Co2FeTi [P4/mmm] by r²SCAN -> 3d-projected electron count per Ti site in the occupied bands 3.0, mean energy of the filled titanium 3d states measured from the Fermi level -2.69 eV, 3d-projected electron count per Fe site in the occupied bands 6.6, mean energy of the filled iron 3d states measured from the Fermi level -3.71 eV, 3d-projected electron count per Co site in the occupied bands 7.8, mean energy of the filled cobalt 3d states measured from the Fermi level -2.90 eV
Nb3HfSc2N6 [C2/m] by r²SCAN -> volumetric mass density 7.95 g/cm^3
Sn2ZrTe6 [R-3] by rVV10 (remark: doubtful: it relaxed to a cell whose proportions differ from the given one's by over 8%) -> lowest ω_opt(Γ) (< 0 if imaginary) 41.10 1/cm
Li3Tl3CdBr8 [R-3m] by r2SCAN+rVV10 -> centroid of the occupied Br 4p PDOS (E_VBM = 0) -1.97 eV